{"compound": "Cu3TaTe4", "space_group": "No. 215", "system": "temperature: 600, bands: hse06, carriers: holes, doping: 19", "method": "AMSET without the carriers' screening of phonons (r2SCAN's bands fitted to HSE06's, with spin-orbit coupling)", "S (AMSET, p = 10¹⁹ cm⁻³, T = 600 K) [uV/K]": 375}